Computed values

Task: estimate the PET-OMat-S (machine-learned potential) result for Ta4OsFe3 in P4/mmm, #123.
Answer: volume of the unit cell (Z = 1) 120.0 Å³

Task: estimate the MACE-MPA-0+D3(BJ) (machine-learned potential) result for NbSeSBr2 in C2/m, #12.
Answer: volume of the unit cell 480.7 Å³, number of atoms in the cell 20 and volume per atom 24.03 Å³

Task: estimate the r2SCAN result for LaSc3InN5 in Cm.
Answer: volume of the unit cell (Z = 2) 264.0 Å³ and volume per atom 13.20 Å³

Task: estimate the r2SCAN+D4 result for La2SeS2 in Pnma, #62.
Answer: volume of the unit cell (20 atoms) 518.8 Å³

Q: What does r2SCAN+D3(BJ)-ATM give for CsClF2 in Pnnm, #58 (remark: doubtful: it relaxed to a cell whose proportions differ from the given one's by over 8%)?
A: The volume of the unit cell is 205.8 Å³ and the number of atoms in the cell is 8.

Q: What does HSE06 give for rhombohedral BiFeO3 in R3c?
A: The volume of the unit cell (hexagonal axes) is 376.6 Å³ and the number of formula units Z is 6.

Q: What does r2SCAN give for ErRu2Si2 in I4/mmm, #139?
A: The volume of the unit cell (Z = 2) is 162.9 Å³ and the volume per atom is 16.29 Å³.

Q: What does HSE06 give for SbScO3 in R3m?
A: The volume of the unit cell (hexagonal axes, 15 atoms) is 223.1 Å³.